Calculations on SnSi2N4 (P2_1/m, #11) with PET-OMAD-S (machine-learned potential) yield a cell volume V of 172.9 Å³ and a number of formula units Z of 2. Calculations on YPt2 (Fd-3m) with SevenNet-0 (machine-learned potential) yield a cell volume V (Z = 8) of 457.6 Å³. Calculations on CsYTeSe (R3m, #160) with r2SCAN yield a cell volume V (hexagonal axes, Z = 3) of 433.0 Å³. Calculations on TiWP2 (P-3m1, #164) with MS2 yield a cell volume V of 58.48 Å³, a number of atoms in the cell of 4 and a volume per atom of 14.62 Å³. With r2SCAN, we obtain for SrGa2S4 (strontium gallium sulfide) (I422, #97) a cell volume V of 332.9 Å³, a number of atoms in the cell of 14 and a volume per atom of 23.78 Å³. With PET-MAD-S 1.6 (machine-learned potential), we obtain for WB4 (tungsten tetraboride) (Immm, #71) a cell volume V (Z = 2) of 84.54 Å³. With r2SCAN, we obtain for CsAuF6 (cesium hexafluoroaurate(V)) (R-3, #148) a cell volume V (hexagonal axes, 24 atoms) of 427.2 Å³. With rev-vdW-DF2, we obtain for Ca5Se2I6 (C2/m, #12) a cell volume V of 956.3 Å³ and a number of formula units Z of 2. With rev-vdW-DF2, we obtain for PbZnTe2 (Amm2, #38) a cell volume V (8 atoms) of 240.5 Å³. With PBE, we obtain for Sn6C5Ge (Cm, #8) a cell volume V of 437.6 Å³ and a number of formula units Z of 2. With PBE, we obtain for Hg3S2Se (P3m1, #156) a cell volume V of 337.5 Å³ and a number of atoms in the cell of 12. With LDA, we obtain for antifluorite Be2Si a cell volume V of 142.5 Å³ and a number of atoms in the cell of 12. Calculations on K2AcNp3O12 (R-3m, #166) with r2SCAN yield a cell volume V (hexagonal axes) of 935.3 Å³, a number of atoms in the cell of 54 and a volume per atom of 17.32 Å³. With PET-MAD (a learned potential that was trained on r2SCAN), at its own relaxed structure and not DFT's, we obtain for Lu5In3 (P6_3/mcm, #193) a cell volume V of 422.2 Å³ and a number of formula units Z of 2. With r2SCAN+D3(BJ), we obtain for YTaSe3S3 (Pm, #6) a cell volume V of 176.4 Å³ and a number of atoms in the cell of 8. With r2SCAN+rVV10, we obtain for Cs2LiSbBr6 (Fm-3m, #225) a cell volume V (40 atoms) of 1326 Å³. Calculations on C12H6N4 (C2/c, #15) with r2SCAN+rVV10 yield a cell volume V of 931.9 Å³ and a number of atoms in the cell of 88. Calculations on Sc2SnN (P6_3/mmc, #194) with PET-OMat-S (machine-learned potential) yield a cell volume V (8 atoms) of 137.5 Å³ and a volume per atom of 17.19 Å³. With r2SCAN+rVV10, we obtain for Si4H8N2S2 (C2/c, #15) a cell volume V (64 atoms) of 881.6 Å³ and a volume per atom of 13.77 Å³. With PBE, we obtain for FeZrO3 (R3c, #161) a cell volume V (hexagonal axes) of 354.2 Å³ and a number of atoms in the cell of 30. With rev-vdW-DF2, we obtain for Ga2Te2S3 (C2/m, #12) a cell volume V (14 atoms) of 359.0 Å³. Calculations on Ti2Sn3O10 (Cmmm, #65) with r2SCAN yield a cell volume V (Z = 4) of 685.2 Å³. With PBEsol, we obtain for Ca3Pd2 (P4/mbm, #127) a cell volume V (Z = 2) of 243.6 Å³. Calculations on BaSrAu2P2 (I-4m2) with PBEsol (remark: doubtful: it relaxed to a cell whose proportions differ from the given one's by over 8%) yield a cell volume V (12 atoms) of 283.7 Å³ and a volume per atom of 23.64 Å³.